With PET-OMat-S (machine-learned potential), we obtain for SnPb3Se2Te2 in C2/m a cell volume of 512.7 Å³ and a number of atoms in the cell of 16.
Calculations on GaAlO₃ in Pna2₁, no. 33 with HSE06 yield a cell volume (Z = 8) of 380.8 Å³.
Calculations on TaPbS₂ in P6₃/mmc, no. 194 with PET-OMAD-S (machine-learned potential) yield a cell volume (8 atoms) of 170.1 Å³.
Calculations on In₅As₃S₃ in Pmm2, no. 25 with PBEsol yield a cell volume (11 atoms) of 310.2 Å³.
With PBEsol, we obtain for Ca₃FeNb₂O₉ in P-3m1, no. 164 a cell volume (15 atoms) of 183.7 Å³.
With r2SCAN, we obtain for CaRu₂P₂ in I4/mmm, no. 139 a cell volume of 161.8 Å³ and a number of atoms in the cell of 10.
With r2SCANh, we obtain for double perovskite La₂ZnTiO₆ a cell volume (Z = 2) of 245.8 Å³ and a volume per atom of 12.29 Å³.
Calculations on Sr₃Sc₂ZrO₉ in P-3m1, no. 164 with r2SCAN yield a cell volume (Z = 1) of 211.0 Å³.